DFT results

Compound; Symmetry; Theory; Remark; Formation energy per atom [eV per atom]
orthorhombic platinum(III) oxide; Cmmm, #65; r²SCAN; -; -0.47
tetragonal YMn2Ge2; I4/mmm, #139; BEEF-vdW; doubtful: it includes the strain energy of another functional's geometry; -0.46
tetragonal AgAlSiS4; I-4, #82; N12; -; -0.65
ScCo2Si4; Pnma; r²SCAN; -; -0.56
orthorhombic Zr2As2SeS; Imm2, #44; r²SCAN; -; -1.33
orthorhombic VMoB2; Pmc21, #26; r²SCAN; -; -0.72
rhombohedral HgGa2Al2; R-3m, #166; r²SCAN+rVV10; -; 0.12
Ba2Au3Al5; Ibam; r²SCAN; -; -0.56
antiperovskite Ba3SnO; Pm-3m, #221; MACE-MPA-0 (machine-learned potential); -; -1.45
monoclinic Sr2Pt2Sn; C2/c, #15; r²SCAN; -; -0.96
monoclinic BiCm3O3; C2/m, #12; r²SCAN; -; -2.80
tetragonal Hf2FeNi9; P4/mmm, #123; r²SCAN; -; -0.34
trigonal Cs3RbMg2Cl8; P-3m1, #164; r²SCAN+rVV10; -; -2.26
monoclinic LaBiO3; C2/c, #15; r²SCAN; -; -2.45
Y5Zr3N8; R-3m; r²SCAN; -; -1.99
tetragonal BaPdAuSn2; P4/nmm, #129; r²SCAN; -; -0.70
NaYCoWO6; P21; r²SCAN+U; -; -2.54
monoclinic CuNbO3; P21/c, #14; r²SCAN; -; -2.10
orthorhombic Rh2Zn5Ga; Pbam, #55; r²SCAN; -; -0.36
hexagonal Cu2Ge; P-62m, #189; PBEsol; -; 0.14
triclinic AgSeO4; P-1, #2; OFR2; -; -0.41
rhombohedral LaScTe2; R3m, #160; r²SCAN+rVV10; -; -1.56
GaB2P2Sb; P3m1; HSE06; doubtful: it includes the strain energy of another functional's geometry; -0.01
monoclinic AuGaS2; Pc, #7; r²SCAN; -; -0.47